First-principles data

We ran r²SCAN+rVV10 on Pd₄Hg₄CdTe in P4̄m2, no. 115 and found that its rigidity modulus is 17 GPa and its elastic modulus is 49 GPa.

We ran r2SCAN meta-GGA on Mn₂Co₄GaSi in R3̄m, no. 166 and found that its CIELAB lightness L* is 73, its color parameter b* is -9 and its CIELAB chroma is 9.